Calculated properties

| Compound | Symmetry | Method | Remark | Net magnetic moment [μB/formula unit] |
|---|---|---|---|---|
| LiFeHf2O6 | R3, #146 | hybrid DFT (HSE06) | another spin order may be lower | 5.0 |
| BaCd2ZnTe4 | I-42m, #121 | r2SCAN+rVV10 | - | 0.00 |
| Ta6S | P-1 | DFT (r2SCAN) | - | 0.00 |
| Sr4Ga2O6Te | I4/mmm | r2SCAN+rVV10 | - | 0.00 |
| Co2TiSi | Fm-3m | DFT (r2SCAN) | - | 2.0 |
| B2 PbS | - | r2SCANh | - | 0.00 |
| Bi2Zr5O13 | P21/c, #14 | DFT (r2SCAN) | - | 0.00 |
| CsPuO4 | Pmmm, #47 | DFT (r2SCAN) | - | 0.01 |
| Zr5In2C3H2 | P3m1, #156 | DFT (r2SCAN) | - | 0.00 |
| Li3CrMo2O6 | C2/m, #12 | vdW-DF-C09 | not the ground state | 1.73 |
| MoIrCo3Ni3 | P-4m2, #115 | v2-sregTM | another spin order may be lower | 4.41 |
| K3Nb3O6(BO3)2 | P31m, #157 | DFT (r2SCAN) | - | 0.00 |
| Pd2TiIn | Fm-3m | revPBE+D3 | - | 0.00 |
| Zn26PdO27 | I4/mmm, #139 | r2SCANh | - | 0.00 |
| Gd3CuAg2O6 | C2/m, #12 | DFT-PBEsol | another spin order may be lower | 21.0 |